* Al₂Au₂AgY (P-3m1, No. 164): DFT-r2SCAN ΔHf -0.61 eV/atom
* NbLi₂F₆ (P-31m, No. 162): DFT-r2SCAN ΔHf -3.26 eV/atom
* AlCoIrNb (P4₂/mmc, No. 131): SCAN (remark: doubtful: it includes the strain energy of another functional's geometry) ΔHf -0.68 eV/atom
* C12H8BrF3N2O3 (P-1): r2SCAN+rVV10 ΔHf -0.42 eV/atom
* C₄H₃AgN₂O (P2₁/c, No. 14): r2SCAN+rVV10 ΔHf -0.12 eV/atom
* Bi₂PdLa (I4/mmm, No. 139): r2SCAN+rVV10 ΔHf -0.81 eV/atom
* BeCu₃ (P4/mmm, No. 123): DFT-r2SCAN ΔHf -0.05 eV/atom
* InMg₂AgSe₄ (Pmn2₁, No. 31): r2SCAN+rVV10 ΔHf -0.97 eV/atom
* PdIrY₂ (P4/mmm, No. 123): DFT-r2SCAN ΔHf -0.90 eV/atom
* K3C4S (R-3m): r2SCAN+rVV10 ΔHf -0.45 eV/atom
* InIrTi₂ (P4/mmm, No. 123): DFT-r2SCAN ΔHf -0.61 eV/atom
* PaCuSe₃ (Cmcm, No. 63): DFT-r2SCAN ΔHf -1.13 eV/atom